Task: estimate the r²SCAN with HSE06 band edges result for phosphorus on the silicon site in Cd2Si2AsP3 (No. 5).
Answer: unpaired-spin count for q = +1 0.00, unpaired-spin count for q = 0 1 and unpaired-spin count for q = -1 0.00

Q: What does r²SCAN with HSE06 band edges give for substitutional carbon on the nitrogen site in beta-SrNH?
A: The unpaired-spin count for q = +3 is 0.00, the unpaired-spin count for q = +2 is 1, the unpaired-spin count for q = +1 is 0.00, the unpaired-spin count for q = 0 is 1 and the unpaired-spin count for q = -1 is 0.00.

Q: What does r²SCAN with HSE06 band edges give for substitutional sulfur on the oxygen site in SrO2 (No. 15) (remark: further charges may be stable)?
A: The unpaired-spin count for q = +1 is 1 and the unpaired-spin count for q = 0 is 0.00.

Task: estimate the r²SCAN with HSE06 band edges result for substitutional aluminum on the germanium site in clinopyroxene CaZnGe2O6 (No. 15) (remark: further charges may be stable).
Answer: unpaired-spin count for q = +1 0.00, unpaired-spin count for q = 0 1 and unpaired-spin count for q = -1 0.00

Task: estimate the r²SCAN with HSE06 band edges result for substitutional nitrogen on the oxygen site in BaS2O7 (No. 2) (2i position, fractional coordinates 0.17, 0.52, 0.83).
Answer: unpaired-spin count for q = +1 0.00, unpaired-spin count for q = 0 1 and unpaired-spin count for q = -1 0.00

Q: What does r²SCAN with HSE06 band edges give for Ga on Mg's site in MgO (Fm-3m) (remark: further charges may be stable)?
A: The unpaired-spin count for q = +1 is 0.00 and the unpaired-spin count for q = 0 is 1.

Task: estimate the r²SCAN with HSE06 band edges result for a vacant oxygen site in ordered inverse spinel MgGa2O4 (No. 91) (Wyckoff 8d, x = 0.01, y = 0.26, z = 0.75) (remark: further charges may be stable).
Answer: unpaired-spin count for q = +2 0.00, unpaired-spin count for q = +1 1 and unpaired-spin count for q = 0 0.00

Q: What does r²SCAN+rVV10 with HSE06 band edges give for substitutional nickel on the indium site in wurtzite InSb (No. 186) (remark: further charges may be stable)?
A: The unpaired-spin count for q = 0 is 3 and the unpaired-spin count for q = -1 is 2.

Task: estimate the r²SCAN with HSE06 band edges result for substitutional chlorine on the oxygen site in Ge(TeO3)2 (No. 14) (4e site (0.19, 0.09, 0.24)).
Answer: unpaired-spin count for q = +1 0.00, unpaired-spin count for q = 0 1 and unpaired-spin count for q = -1 0.00

Task: estimate the r²SCAN with HSE06 band edges result for La on Sr's site in Sr2InNbO6 (P21/c) (remark: further charges may be stable).
Answer: unpaired-spin count for q = +1 0.00 and unpaired-spin count for q = 0 1

Task: estimate the r²SCAN+rVV10 with HSE06 band edges result for Se on Hg's site in Hg3Se2Cl2 (I213) (remark: further charges may be stable).
Answer: unpaired-spin count for q = +2 0.00, unpaired-spin count for q = +1 1, unpaired-spin count for q = 0 0.00 and unpaired-spin count for q = -2 0.00

Q: What does r²SCAN with HSE06 band edges give for substitutional aluminum on the tin site in MgSn2O5 (No. 63)?
A: The unpaired-spin count for q = +1 is 0.00, the unpaired-spin count for q = 0 is 1 and the unpaired-spin count for q = -1 is 0.00.

Task: estimate the r²SCAN with HSE06 band edges result for a vacant arsenic site in PbAs2O6 (No. 162).
Answer: unpaired-spin count for q = +1 0.00, unpaired-spin count for q = 0 1, unpaired-spin count for q = -1 0.00, unpaired-spin count for q = -2 1, unpaired-spin count for q = -3 0.00 and unpaired-spin count for q = -4 1

Task: estimate the r²SCAN with HSE06 band edges result for a native strontium interstitial in SrNb2O6 (No. 14) (remark: further charges may be stable).
Answer: unpaired-spin count for q = +2 0.00 and unpaired-spin count for q = +1 1

Q: What does r²SCAN with HSE06 band edges give for substitutional lithium on the calcium site in Ca2NF (No. 227) (remark: further charges may be stable)?
A: The unpaired-spin count for q = 0 is 1 and the unpaired-spin count for q = -1 is 0.00.

Q: What does r²SCAN with HSE06 band edges give for substitutional nitrogen on the oxygen site in Bi6MgO8(SO4)2 (No. 5) (4c lattice site at (0.12, 0.68, 0.17) in reduced coordinates)?
A: The unpaired-spin count for q = +3 is 0.00, the unpaired-spin count for q = +2 is 1, the unpaired-spin count for q = +1 is 0.00 and the unpaired-spin count for q = -1 is 0.00.